Simulation summary

formula	symmetry	method	result	expt.
B1 NaI	-	r2SCAN+rVV10 and r2SCAN	strongest Raman line efficiency 0 ×10⁻⁹ per cm per sr; total Raman efficiency 0 ×10⁻⁹ per cm per sr; mean electronic permittivity 3.21	electronic permittivity = 2.91 (rock-salt, square of optical refractive index)
L12 AuCu3	Pm-3m	r2SCAN meta-GGA	strongest Raman line efficiency 0 ×10⁻⁹ per cm per sr; total Raman efficiency 0 ×10⁻⁹ per cm per sr	-